r2SCAN+rVV10 predicts that C13H9CoNO5 (space group C2/c) has a hole mass (along c) of 2.8 m_e. r2SCAN meta-GGA predicts that Ca6CoN5 (space group P63/mcm) has a hole mass (in the ab plane) of 2.8 m_e and a hole mass (along c) of 14 m_e. r2SCAN meta-GGA gives Sm$_2$B$_4$O$_9$ (space group P-1, #2) a hole mass (at 13° from the normal to the ac plane) of 4.2 m_e, a hole mass (at 20° from [1−1−1]) of 9.2 m_e and a hole mass (at 9° from [101]) of 15 m_e. r2SCAN+rVV10 predicts that C$_8$H$_7$N$_3$O$_3$ (space group Cc, #9) has a hole mass (along c) of 1.6 m_e, a hole mass (along b) of 5.7 m_e and a hole mass (normal to the bc plane) of 44 m_e. r2SCAN+rVV10 predicts that Rb$_2$P$_3$ (space group Fddd, #70) has a hole mass (along b) of 3.1 m_e, a hole mass (along c) of 3.5 m_e and a hole mass (along a) of 5.6 m_e. r2SCAN+rVV10 gives C$_8$H$_{12}$Br$_4$ (space group P2$_1$/c, #14) a hole mass (at 13° from the normal to the ab plane) of 1.6 m_e, a hole mass (along b) of 4.5 m_e and a hole mass (at 13° from a) of 7.3 m_e. r2SCAN+U+rVV10 gives LiCaMnCl$_5$ (space group C2/c, #15) a hole mass (along a) of 5.2 m_e and a hole mass (along b) of 6.0 m_e. r2SCAN meta-GGA predicts that AgBiF$_4$ (space group I4$_1$md, #109) has a hole mass (in the ab plane) of 9.3 m_e. r2SCAN+rVV10 predicts that C$_{38}$H$_{30}$N$_2$O$_2$ (space group P-1, #2) has a hole mass (at 14° from the normal to the ac plane) of 5.2 m_e, a hole mass (at 13° from [111]) of 8.4 m_e and a hole mass (at 32° from [11−1]) of 44 m_e. r2SCAN+rVV10 gives LiSbBr$_6$ (space group C2/m, #12) a hole mass (at 19° from the normal to the bc plane) of 2.1 m_e, a hole mass (along b) of 5.8 m_e and a hole mass (at 19° from c) of 9.5 m_e. r2SCAN+rVV10 gives Cu$_2$(NO$_3$)$_4$·5H$_2$O (space group C2/c, #15) a hole mass (along b) of 1.4 m_e. r2SCAN meta-GGA gives Y$_4$Cu$_7$O$_{16}$ (space group P-1, #2) a hole mass (at 31° from the normal to the bc plane) of 6.3 m_e, a hole mass (at 16° from the normal to the ab plane) of 10 m_e and a hole mass (at 13° from [1−10]) of 15 m_e.